Computed values

- Ta$_{2}$O$_{5}$ (ditantalum pentoxide) (#65): MACE-MPA-0 (machine-learned potential) cell volume (Z = 2) 198.8 Å³
- intermetallic Pt$_{2}$Cu$_{3}$ (#166): EAM (force field) volume of the conventional unit cell (hexagonal axes, 15 atoms) 189.0 Å³, volume per atom 12.60 Å³
- calcium manganese zinc phosphide Ca$_{3}$Mn$_{2}$ZnP$_{4}$ (#156): r2SCAN+rVV10 conventional cell volume 211.9 Å³, number of atoms in the cell 10, volume per atom 21.19 Å³
- Y2MgCo9 (R3m): DFT-r2SCAN volume of the unit cell (hexagonal axes, 36 atoms) 508.0 Å³
- HfMo$_{2}$C$_{2}$N (#156): PET-OMat-S (machine-learned potential) unit cell volume (Z = 1) 66.85 Å³
- In$_{2}$Te$_{5}$ (diindium pentatelluride) (#87): MACE-MPA-0 (machine-learned potential) volume of the conventional unit cell 515.3 Å³, number of atoms in the cell 14, volume per atom 36.80 Å³
- TiCuGeSi (P4/nmm): DFT-r2SCAN conventional cell volume 113.5 Å³, number of atoms in the cell 8
- intermetallic AuAg$_{2}$In$_{4}$ (#2): DFT-r2SCAN unit cell volume (7 atoms) 157.3 Å³
- Ba$_{3}$GeO (#221): DFT-r2SCAN unit-cell volume 154.7 Å³, number of formula units Z 1, volume per atom 30.94 Å³
- intermetallic FeCuAl$_{2}$ (#123): DFT-r2SCAN volume of the conventional unit cell (4 atoms) 49.52 Å³
- Ta2AuZn (Cmm2): DFT-r2SCAN unit cell volume 134.2 Å³, number of formula units Z 2
- PdPbGe$_{7}$As (#156): r2SCAN+rVV10 unit-cell volume (Z = 1) 228.4 Å³